Simulation summary

1. C12HNF10 (C2): r²SCAN+rVV10 density of states effective mass for electrons 0.64 m_0, conduction-band effective DOS at room temperature 1.3e+19 per cm³, energy offset of the second conduction band from the first 0.54 eV, effective hole mass 14 m_0, valence-band density-of-states effective mass 8.2 m_0, effective valence band density of states (300 K) 5.9e+20 per cm³
2. Pb3Ge2Se2Te3 (Imm2, orthorhombic), on the lattice of Pb3Sn2Se2Te3: HSE06 theoretical lowest direct bandgap 0.957 eV